Simulation summary

With PBEsol, we obtain for Sr4MgZn3Ge4 (Imm2) a cell volume V of 585.1 Å³ and a number of formula units Z of 2.